First-principles data

[DFT-r2SCAN] cubic perovskite NbBaO3: highest phonon energy = 84 meV
[DFT-r2SCAN] Mg4IrCu (I422): highest phonon energy = 41 meV
[DFT-r2SCAN] FeSi-type GaPt: highest phonon energy = 29 meV
[DFT-r2SCAN] Ti4GeSi3 (P21/m, monoclinic): highest phonon energy = 58 meV
[PBEsol on HSE06 bands] 2H-ZnSe, n-type conduction: highest phonon energy = 31 meV